First-principles data

Q: What does r²SCAN give for monoclinic Ir2Ga [P2/m] (remark: metallic, and in good metals electrons carry most of the heat)?
A: The B/G is 2.28, the P-wave velocity VP is 5.02 km s⁻¹, the speed of sound (transverse waves) is 2.64 km s⁻¹, the average acoustic velocity is 2.95 km s⁻¹, the θ_Debye is 364 K and the κph,min is 0.98 W/(m K).

Task: estimate the r²SCAN result for tetragonal Mg5PdZn4 [P4/mmm] (remark: metallic, and in good metals electrons carry most of the heat).
Answer: B/G 2.31, P-wave velocity VP 4.60 km s⁻¹, speed of sound (transverse waves) 2.41 km s⁻¹, average acoustic velocity 2.69 km s⁻¹, θ_Debye 312 K and κph,min 0.79 W/(m K)